Simulation summary

tetragonal In2ScAl2N5 (I-4m2)
functional: PBEsol
calculated direct band gap: 1.171 eV

CsHF (C2/m), at 4.5 GPa
functional: PBEsol
static dielectric constant: 6.0

kesterite Cu2BeSnSe4
functional: r²SCAN
static dielectric constant: 13.3

monoclinic C10H12CoN2O6S (C2/c)
functional: r2SCAN+rVV10
main component Vzz of the EFG tensor at N: -7.05 ×10²¹ V/m²
electric field gradient asymmetry η at the nitrogen nucleus: 0.11
magnitude of the N quadrupole coupling constant: 3.48 MHz
highest pure quadrupole resonance frequency of nitrogen: 2.71 MHz
main component Vzz of the EFG tensor at Co: 13.6 ×10²¹ V/m²
electric field gradient asymmetry η at the cobalt nucleus: 0.38

triclinic ordered Sb2Se0.75S2.25 (P-1), fluorine substitutional on sulfur (F_S), Wyckoff 2i, at 0.06 0.06 0.38 in direct coordinates
functional: HSE06
remark: further charges may be stable
charge-state transition level (+1/−1) referenced to the VBM: 1.33 eV
charge-state transition level (+1/−1) under the CBM: 0.35 eV

monoclinic MgSb2Se4 (C2/m)
functional: r2SCAN+rVV10
specific isochoric heat capacity cv at T = 298 K: 0.287 J/g·K

rhombohedral CaCu3MnTc3O12 (R-3)
functional: r2SCAN+U+rVV10
density: 6.29 g/cm³
energy relative to the most stable decomposition products: 8 meV atom⁻¹
DOS at the Fermi level: 0.09 per eV per atom

orthorhombic ordered Nb3Mo0.5W1.5 (Amm2)
functional: HISS
calculated E_gap: 0.00 eV

orthorhombic Cd2ZnS3(100) slab (Pmn2_1), film thickness 8.0 Å
functional: HSE06
calculated E_gap: 2.88 eV

hexagonal ordered W0.5Mo0.5N2 (P-6m2), temperature: 300, grain: 20
functional: Boltzmann equation in the hybrid HSE06
average lattice thermal conductivity at room temperature from the Boltzmann transport equation (HSE06): 149.26 W/(m·K)
lattice thermal conductivity along the least conductive direction at room temperature (BTE, HSE06): 110.65 W/(m·K)
κL anisotropy (max/min) at room temperature from the HSE06 phonon BTE: 1.52
HSE06 mean relative line width of the phonon modes at room temperature from the Peierls-Boltzmann equation: 0.19 %
κC/(κP + κC) at room temperature (phonon BTE, HSE06): 0.02 %
κl,avg (HSE06, T = 300 K, grain size 20 nm): 15.1 W/(m·K)

cubic Na2Se (Pn-3m), in the unit cell of Ag2Se
functional: TM
reciprocal of the direction-averaged inverse hole effective mass: 0.789 m0

NaBaMnCl6 (C2)
functional: HSE06
calculated direct gap Eg^dir: 1.94 eV

monoclinic K2Ti3O7 (P2_1/m)
functional: r²SCAN
density: 3.46 g/cm³
energy relative to the most stable decomposition products: -3 meV atom⁻¹
atomisation energy per atom: 6.01 eV atom⁻¹

cubic MnRuIrSn (F-43m)
functional: r²SCAN
bare plasma frequency ωpl: 4.10 eV
rms band velocity at the Fermi level: 4.50 ×10⁵ m/s
figure of merit ρ0λ: 14.2 ×10⁻¹⁶ Ω m²

FrLiI2 (P4/nmm)
functional: r2SCAN + SOC
valence-band spin splitting: 0.00 meV
linear spin-splitting coefficient for holes: 0.00 eV Å
conduction band spin-splitting energy: 0.00 meV
linear spin-splitting coefficient of the conduction band: 0.00 eV Å

orthorhombic Ti5Sn (Cmmm)
functional: PBEsol
electronic density of states near the Fermi level (within about 0.2 eV): 1.210 states/eV per atom
unscreened plasma energy averaged over polarisation directions: 2.517 eV
ρ × λ (directional average): 17.68 10⁻¹⁶ Ω m²